C18H10N2O in P-1, #2 was studied in DFT-HSE06, where its calculated bandgap energy equals 2.5 eV.
Within r2SCAN+U, BaLaCuCmO5 in Cmmm is found to have a total magnetic moment of 0.00 μB per formula unit.
Within DFT-r2SCAN, LiSr3In2 in P-3m1, #164 is found to have a DOS(EF) of 0.55 per eV per atom.
Within DFT-r2SCAN, Sc3Zn2Al4 in C2/m, #12 (remark: metallic, and in good metals electrons carry most of the heat) is found to have a ratio of bulk to shear moduli (K/G) of 1.21, a vl of 6.93 km/s, a transverse sound velocity of 4.34 km/s, a Debye sound velocity vD of 4.78 km/s, a T_Debye of 544 K and a minimum phonon thermal conductivity of 1.3 W/(m K).
Cs2NaHoCl6 in Fm-3m was studied in DFT-HSE06 (remark: 4f levels left out), where its calculated bandgap energy equals 6.7 eV.
Y6WO12 in R-3, #148 (uniaxial strain ε = -1.2% along [0001]) was studied in DFT-HSE06, where its calculated minimum vertical band gap equals 4.762 eV, its strain energy per atom equals 1.385 meV per atom and its tension-positive uniaxial stress equals -2.782 GPa.
Within r2SCAN+rVV10, BaIn2Se4 in Cccm, #66 is found to have a ΔEf of -1.2 eV per atom.
NbNi3Zn2 in P4/mmm, #123 was studied in DFT-r2SCAN, where its CIELAB lightness L* equals 80, its redness (a*) equals 2, its b* value equals 5 and its CIELAB chroma C* equals 6.
Substitutional Nb on the W site (Nb_W) in Y2WO6 in P42/mnm, #136 (1 out of 4) was studied in N12 (remark: doubtful: it includes the strain energy of another functional's geometry), where its substitution energy equals 0.2 eV.
Within DFT-r2SCAN, AcTiAsO2 in Cmcm, #63 (temperature: 300 K) (remark: metallic, and in good metals electrons carry most of the heat; the lattice part leaves out scattering by electrons, so may be too high) is found to have a lattice thermal conductivity along the a axis of 3.9 W/(m K), a κL along b of 3.5 W/(m K) and a lattice thermal conductivity along the c axis of 3.7 W/(m K).
BiBr2F in Immm, #71 was studied in r2SCAN+rVV10, where its electron effective mass me* along the a direction equals 0.23 mₑ, its me* along c equals 1.4 mₑ and its effective mass of electrons along the crystallographic b axis equals 3.8 mₑ.
Holes in RbAuF6 in R-3 was studied in HSE06+SOC (remark: The holes are so heavy that they may hop rather than move in bands, which the calculation assumes), where its Seebeck coefficient at 900 K and a carrier concentration of 1e+18 cm⁻³ equals 857 uV/K, its Seebeck coefficient at 900 K and a carrier concentration of 1e+19 cm⁻³ equals 658 uV/K, its Seebeck coefficient at 900 K and a carrier concentration of 1e+20 cm⁻³ equals 460 uV/K and its Seebeck coefficient at 900 K and a carrier concentration of 1e+21 cm⁻³ equals 257 uV/K.